PbGeCSi (Pm, monoclinic); PBEsol; volume of the conventional unit cell 170.3 Å³; number of formula units Z 2; volume per atom 21.28 Å³
Li2Al2SSe3 (C2, monoclinic); PBEsol; volume of the conventional unit cell 352.1 Å³; number of formula units Z 2
Y3Sb2S (P-3m1); r2SCAN; volume of the conventional unit cell (Z = 1) 161.2 Å³; volume per atom 26.86 Å³
K4CaPu3O8 (R-3m); r2SCAN; volume of the conventional unit cell (hexagonal axes, Z = 3) 810.2 Å³; volume per atom 16.88 Å³
Mn2Ir2SnSi (Pmn21); PBE; volume of the conventional unit cell 189.7 Å³; number of formula units Z 2
Hf2TaO2N3 (Cmcm, orthorhombic); r2SCAN; volume of the conventional unit cell 431.0 Å³; number of atoms in the cell 32
Ga3Al2P4Sb (Cm, monoclinic); PBEsol; volume of the conventional unit cell 434.4 Å³; number of formula units Z 2
HfCuGa (P-62m, hexagonal); OFR2; volume of the conventional unit cell 139.2 Å³; number of formula units Z 3; volume per atom 15.46 Å³
GaZr6N4 (Cmcm, orthorhombic); PBEsol; volume of the conventional unit cell 615.6 Å³; number of atoms in the cell 44
GaTaO4 (F-43m, cubic); LDA; volume of the conventional unit cell (Z = 4) 590.2 Å³
YPb3 (Pm-3m, cubic); optB88-vdW; volume of the conventional unit cell (Z = 1) 120.5 Å³
Ge2BiGaTe5 (R3m, rhombohedral); rev-vdW-DF2; volume of the conventional unit cell (hexagonal axes) 794.8 Å³; number of atoms in the cell 27
Mo4CoRh (F-43m); MS-B86bl; volume of the conventional unit cell 371.4 Å³; number of formula units Z 4
ordered ZnS0.75Te0.25 (R3m, rhombohedral); vdW-DF3-opt2; volume of the conventional unit cell (hexagonal axes) 518.6 Å³; number of atoms in the cell 24
Mg2SnZn2O5 (R3m); HSEsol+SOC; volume of the conventional unit cell (hexagonal axes) 377.6 Å³; number of atoms in the cell 30; volume per atom 12.59 Å³
Ta7Cr (Cmmm); MS1; volume of the conventional unit cell (Z = 2) 269.9 Å³
tetragonal CsAgCl2; PBEsol; volume of the conventional unit cell 240.0 Å³; number of atoms in the cell 8
NiBiIn4 (P4/mmm, tetragonal); HSE06; volume of the conventional unit cell 152.3 Å³; number of atoms in the cell 6; volume per atom 25.39 Å³
Ba2PbSnO6 (C2/m, monoclinic); PBE; volume of the conventional unit cell 312.7 Å³; number of formula units Z 2
V3CdN (Pm-3m, cubic); PET-OMat-S (machine-learned potential); volume of the conventional unit cell (5 atoms) 64.99 Å³; volume per atom 13.00 Å³
ErOF (Cmme, orthorhombic); r2SCAN-L; volume of the conventional unit cell 137.5 Å³; number of atoms in the cell 12; volume per atom 11.46 Å³
NiBe3P2 (Pn-3m); r2SCAN; volume of the conventional unit cell (12 atoms) 136.6 Å³
InAl3AsBi3 (Cm); PET-OMAD-S (machine-learned potential); volume of the conventional unit cell 490.9 Å³; number of formula units Z 2
ordered Ga0.2Al0.8P0.8As0.2 (R3m, rhombohedral); r2SCAN; volume of the conventional unit cell (hexagonal axes) 628.4 Å³; number of atoms in the cell 30